Formula; Space group; Theory; Result
AlGa2N3; P6_3mc; r2SCAN; "conventional cell volume (12 atoms) 135.4 Å³; volume per atom 11.28 Å³"
Tl2SiF6; R-3m; r2SCAN; cell volume (hexagonal axes, Z = 6) 862.9 Å³